DFT results

According to r2SCAN+rVV10, TiMnTe4 (space group C2/m) (at 8 GPa) has a d_max from Ti to its first coordination shell of 2.694 angstrom and a volumetric change of -14.46 %.
At the HSE level, TiSn3O8 (space group #71) ((001)-plane biaxial strain: -2%) shows a d_max from Ti to its first coordination shell of 1.955 angstrom and an out-of-plane strain normal to (001) of 0.802 %.